Calculated properties

ν-samarium borate was studied in r2SCAN, where its electron mass (at 10° from c) equals 2.0 m_e, its electron mass (at 32° from b) equals 2.8 m_e and its electron mass (at 33° from the normal to the bc plane) equals 4.4 m_e.

Within r2SCAN, Sc<sub>3</sub>Se in Pnma is found to have a mean Bader basin volume (Sc) of 18.7 Å³ and a mean Bader basin volume (Se) of 29.0 Å³.

Sc2MnAl3 in P63/mmc was studied in r2SCAN, where its unscreened plasma energy of free electrons equals 2.81 eV, its least unscreened plasma energy over polarisations equals 2.50 eV, its lowest plasmon equals 15.39 eV, its plasmonic quality −ε1/ε2 at 633 nm equals 0.12, its sunlight absorbed by an opaque piece equals 43 % and its daylight through a 10 nm film equals 25 %.

R-3m barium orthovanadate (01-12) with a P-4m2 AlGaAs<sub>2</sub>(100) [zincblende (110)] overlayer was studied in r2SCAN+rVV10, where its work of separation equals 1.32 J/m², its shortest distance across equals 1.85 Å and its interface dipole equals 2.54 eV.

CuGaRhO4 in P4122 (at 300 K) was studied in r2SCAN, where its lattice thermal conductivity (a) equals 5.0 W/(m K), its lattice thermal conductivity (b) equals 5.0 W/(m K) and its lattice thermal conductivity (c) equals 4.7 W/(m K).

Within r2SCAN, O<sub>7</sub>SbY<sub>3</sub> in Cmcm is found to have a mean Bader basin volume (Y) of 12.4 Å³, a mean Bader basin volume (Sb) of 8.9 Å³ and a mean Bader basin volume (O) of 14.2 Å³.

ordered Zn<sub>0.5</sub>Cd<sub>0.25</sub>Hg<sub>0.25</sub>S<sub>0.75</sub>Se<sub>0.25</sub> in Amm2 ((100) in-plane biaxial strain of +0.75%) was studied in r2SCAN, where its energy relative to the unstrained cell equals 0.917 meV/atom and its mean in-plane stress, positive in tension equals 0.838 GPa.

NiV<sub>2</sub>O<sub>6</sub> (nickel metavanadate) in C2/m was studied in r2SCAN+U, where its net moment equals 0.0 μB per atom.

HfTiZnGa in I-4m2 was studied in OFR2, where its computed band gap equals 0.0 eV.

Within r2SCAN, Ba<sub>7</sub>Br<sub>2</sub>H<sub>12</sub> in P-6 is found to have a bulk over shear modulus of 1.58, a longitudinal sound speed of 3.65 km/s, a transverse sound speed of 2.14 km/s, a mean sound speed of 2.37 km/s, a Debye temperature of 258 K and a minimum lattice thermal conductivity of 0.59 W/(m K).

Within r2SCAN, Sr2IrGa2 in C2/m is found to have an energy of formation of -0.5 eV per atom.

Within r2SCAN+U+rVV10, Br<sub>5</sub>ClCs<sub>2</sub>Mo in Fmm2 is found to have an electron mass (along a) of 1.3 m_e and an electron mass (along c) of 1.3 m_e.

Within r2SCAN, Al<sub>12</sub>GaY<sub>4</sub> in Im-3m is found to have an interband ε2 (3 eV) of 15 and an interband ε2 (5 eV) of 6.9.

Within r2SCAN+U, Bi<sub>2</sub>CrNiO<sub>6</sub> in P2<sub>1</sub>/c is found to have a quadrupole coupling size (Ni) of 3.77 MHz, a highest NQR line (Ni) of 1.89 MHz, a field gradient Vzz (Cr) of -0.65 ×10²¹ V/m², a field gradient's asymmetry (Cr) of 0.74, a quadrupole coupling size (Cr) of 2.36 MHz and a highest NQR line (Cr) of 1.29 MHz.

When BiOBr (P4/nmm) is measured, the formation enthalpy is -297 kJ/mol. Within vdW-DF-cx, tetragonal bismuth oxybromide is found to have an energy of formation of -1.2 eV per atom.

AsBiTe<sub>3</sub> in C2/m was studied in PET-OMAD-S+D3(BJ) (machine-learned potential), where its energy of formation equals -0.1 eV per atom.

Ni<sub>2</sub>PdSb in Pmmn was studied in r2SCAN, where its states at Fermi level with spin-orbit coupling equals 0.63 per eV per atom.

Within HSE06, FeGe2 in I4/mcm (at 6 GPa) (remark: doubtful) is found to have a lowest optical phonon at the zone centre (negative if imaginary) of 142.2 cm⁻¹.

TiSe<sub>2</sub> (titanium diselenide) in P6<sub>3</sub>mc was studied in r2SCAN+rVV10, where its wavelength (dip in reflectance) equals 500 nm and its reflectance (dip in reflectance) equals 24 %.

Experiment gives AlZr (Cmcm) a resistivity of 105 μΩ cm (293 K). AlZr in P4/mmm was studied in PBEsol, where its resistivity at 300 K equals 20 μΩ cm.

C<sub>22</sub>H<sub>32</sub>N<sub>6</sub>O<sub>6</sub> in P-1 was studied in r2SCAN+rVV10, where its energy of formation equals -0.3 eV per atom.

Cu<sub>3</sub>Ge<sub>4</sub>La<sub>2</sub>Sn in P-4m2 was studied in r2SCAN, where its reflectance (450 nm) equals 55 %, its reflectance (550 nm) equals 57 %, its reflectance (633 nm) equals 59 % and its reflectance (650 nm) equals 59 %.

Within r2SCAN+rVV10 with HSE06 band edges, a Pnnm ruthenium diphosphide (101)/R-3m LaCuO<sub>2</sub>(01-12) junction is found to have a valence offset (film less substrate) of 1.77 eV and a conduction offset (film less substrate) of -1.00 eV.

Within r2SCAN+rVV10 shifted to the HSE06 gap, CdGeKTe<sub>4</sub>Tl in I222 is found to have a computed onset above band gap of 0.22 eV, an onset of direct absorption at 10 per μm of 1.98 eV, a direct absorption at 589 nm of 13 per μm and an efficiency of an ideal solar cell 0.5 μm thick by direct absorption of 24.5 %.